NaRhF6 (space group R-3) by SevenNet-l3i5 (machine-learned potential) → volume of the unit cell (hexagonal axes, 24 atoms) 373.3 Å³
In2PAs (space group Pmn21) by PBEsol → volume of the unit cell 428.3 Å³, number of formula units Z 4
BaSr2GaO (space group P4/mmm) by PBEsol → volume of the unit cell 137.5 Å³, number of formula units Z 1
Au3In20TiSe32 (space group Fmm2) by r²SCAN+rVV10 → volume of the unit cell 6362 Å³, number of atoms in the cell 224